DFT results

tin arsenide (P6₃/mmc, no. 194) was studied in PET-OMAD-S (machine-learned potential), where its unit-cell volume equals 94.98 Å³, its number of atoms in the cell equals 4 and its volume per atom equals 23.74 Å³.

AlB₃N₄ (P-4m2, no. 115) was studied in SCAN, where its volume of the unit cell equals 55.15 Å³ and its number of formula units Z equals 1.

ordered InP₀.₅As₀.₂₅Sb₀.₂₅ (R3m, no. 160) was studied in GFN1-xTB (tight binding), where its unit cell volume (hexagonal axes, 24 atoms) equals 687.4 Å³ and its volume per atom equals 28.64 Å³.

Mn₂FeIr₂CoGa₂ (P-4m2, no. 115) was studied in HISS, where its volume of the unit cell (8 atoms) equals 111.0 Å³.

Within SevenNet-l3i5+D3(BJ) (machine-learned potential), C₆H₉GaF₃NO (P2₁/c, no. 14) is found to have a cell volume V (Z = 4) of 818.8 Å³.

ScHfB3 (Cmcm) was studied in r²SCAN, where its unit cell volume equals 223.8 Å³ and its number of formula units Z equals 4.

Within PET-MAD-S 1.6 (machine-learned potential), CaSc₂Au₃ (P4/mmm, no. 123) is found to have a cell volume V (6 atoms) of 125.0 Å³.

Within GGA-PBEsol, Ac₃MgIr (Cmcm, no. 63) is found to have a unit-cell volume of 717.4 Å³ and a number of formula units Z of 4.

Within r²SCAN, Sr2Pd9Al16 (Immm) is found to have a volume of the unit cell (Z = 2) of 916.9 Å³.

RbCuF₄ (Cmcm, no. 63) was studied in r2SCAN+rVV10, where its unit-cell volume (Z = 4) equals 337.2 Å³ and its volume per atom equals 14.05 Å³.

aluminium arsenate (I-4, no. 82) was studied in GGA-PBE, where its volume of the conventional unit cell (Z = 2) equals 204.2 Å³ and its volume per atom equals 17.01 Å³.

Within r²SCAN, K2S2O7 (C2/c) is found to have a unit cell volume of 653.8 Å³ and a number of atoms in the cell of 44.

Within r²SCAN, Li₅Cr₂H₁₃ (C2/m, no. 12) is found to have a unit cell volume of 302.0 Å³, a number of formula units Z of 2 and a volume per atom of 7.550 Å³.

Nb₂W₈Mo (C2/m, no. 12) was studied in r²SCAN, where its cell volume V equals 356.3 Å³ and its number of atoms in the cell equals 22.

La2NiTiS6 (Fm-3m) was studied in GGA-PBEsol, where its cell volume equals 765.5 Å³ and its number of atoms in the cell equals 40.

Mo₂SiSe₄S₂ (P-3m1, no. 164) was studied in HSE06+D3, where its unit cell volume (9 atoms) equals 163.9 Å³.

BeHg₃Te₄ (P-43m, no. 215) was studied in r²SCAN, where its conventional cell volume equals 254.3 Å³ and its number of formula units Z equals 1.

Within MACE-MPA-0 (machine-learned potential), KNdTe₂ (R-3m, no. 166) is found to have a unit cell volume (hexagonal axes) of 462.2 Å³ and a number of atoms in the cell of 12.

RbTe (P-62m, no. 189) was studied in GGA-PBE, where its cell volume (12 atoms) equals 589.1 Å³.

Within DFT-LDA, L21 LuAu₂In is found to have a unit cell volume (Z = 4) of 306.4 Å³.

Within r2SCAN+D3(BJ), platinum (Fm-3m, no. 225) is found to have a volume of the conventional unit cell (4 atoms) of 60.28 Å³.

Within r²SCAN, Nd₂ThPt₂ (C2/m, no. 12) is found to have a unit-cell volume (Z = 4) of 548.0 Å³.

Within r²SCAN, MnTi₂S₄ (R3m, no. 160) is found to have a volume of the unit cell (hexagonal axes) of 806.8 Å³ and a number of atoms in the cell of 42.

HgTl₂PbBr₄ (C2/m, no. 12) was studied in optB88-vdW, where its cell volume V (Z = 2) equals 561.5 Å³.

Within GGA-PBEsol, GaAlO₃ (R3c, no. 161) is found to have a volume of the unit cell (hexagonal axes, Z = 6) of 277.4 Å³.

Sr₂Al₂O₅ (Ima2, no. 46) was studied in r²SCAN, where its unit cell volume (36 atoms) equals 447.1 Å³ and its volume per atom equals 12.42 Å³.

MgSc4Ti11N17 (P1) was studied in r²SCAN, where its cell volume (33 atoms) equals 334.3 Å³.

Within PBE+D3(BJ), Li₂TaNbP₂Cl₂ (P-6m2, no. 187) is found to have a cell volume V of 392.0 Å³ and a number of formula units Z of 3.

Within MACE-MPA-0 (machine-learned potential), Y2Sc3N5 (Immm) is found to have a cell volume (20 atoms) of 258.5 Å³ and a volume per atom of 12.92 Å³.

Within HSE, ordered Mg₀.₅Zn₀.₅PbSe₂ (P-42m, no. 111) is found to have a conventional cell volume of 253.5 Å³, a number of atoms in the cell of 8 and a volume per atom of 31.68 Å³.

MgZn₅O₆ (P3m1, no. 156) was studied in GGA-PBEsol, where its unit cell volume equals 142.3 Å³, its number of formula units Z equals 1 and its volume per atom equals 11.86 Å³.

Hf5Fe4Ge (P4/mmm) was studied in GGA-PBEsol, where its volume of the conventional unit cell (10 atoms) equals 155.2 Å³ and its volume per atom equals 15.52 Å³.